Simulation summary

Calculations on TaWCo6 in P-6m2 with MACE-MPA-0 (machine-learned potential) yield a volume of the conventional unit cell (8 atoms) of 95.35 Å³ and a volume per atom of 11.92 Å³. With r²SCAN, we obtain for orthorhombic Y3Pd4As4 in Immm, no. 71 a unit-cell volume (22 atoms) of 413.6 Å³. Calculations on hexagonal YRh3SiB in P-6m2, no. 187 with r²SCAN yield a unit-cell volume (6 atoms) of 87.54 Å³. Calculations on rhombohedral Sc2In2AlN5 in R3m, no. 160 with PET-OMat-S (machine-learned potential) yield a conventional cell volume (hexagonal axes) of 345.3 Å³, a number of formula units Z of 3 and a volume per atom of 11.51 Å³. Calculations on orthorhombic Si4CGe3 in Pmm2, no. 25 with GFN1-xTB (tight binding) yield a unit cell volume (8 atoms) of 155.2 Å³. Calculations on RbK3Na2Cl6 in C2/m with r2SCAN+rVV10 yield a volume of the unit cell of 678.2 Å³ and a number of atoms in the cell of 24. Calculations on orthorhombic Cs3PO4 in Pnma, no. 62 with r²SCAN yield a unit-cell volume (32 atoms) of 708.2 Å³. With r2SCAN+rVV10, we obtain for monoclinic BaIn2SiS6 in Cc, no. 9 a unit cell volume of 999.2 Å³ and a number of atoms in the cell of 40. With PBEsol, we obtain for cubic Hf3Sn in Pm-3n, no. 223 a unit-cell volume of 168.0 Å³ and a number of formula units Z of 2. With HSE06, we obtain for monoclinic LuInTe2 in Cm, no. 8 a unit cell volume of 268.5 Å³ and a number of atoms in the cell of 8. With B3LYP, we obtain for cubic KB6 in Pm-3m, no. 221 a unit cell volume (7 atoms) of 75.11 Å³. Calculations on tetragonal TaTiC2 in P-4m2, no. 115 with PET-OMAD-S (machine-learned potential) yield a cell volume of 53.46 Å³ and a number of formula units Z of 1. Calculations on monoclinic CrAu4 in C2/m, no. 12 with MACE-MPA-0 (machine-learned potential) yield a volume of the unit cell (Z = 2) of 175.7 Å³. Calculations on BaMo4O8(PO4)2 in I-42m with r2SCAN+U yield a volume of the conventional unit cell of 628.8 Å³, a number of formula units Z of 2 and a volume per atom of 13.67 Å³. With PBE+D3(BJ), we obtain for trigonal GdAlO3 in P3m1, no. 156 a volume of the conventional unit cell of 61.55 Å³, a number of atoms in the cell of 5 and a volume per atom of 12.31 Å³. With PET-OMat-S (machine-learned potential), we obtain for hexagonal ScPd2Al3 in P6/mmm, no. 191 a unit-cell volume of 101.6 Å³ and a number of formula units Z of 1.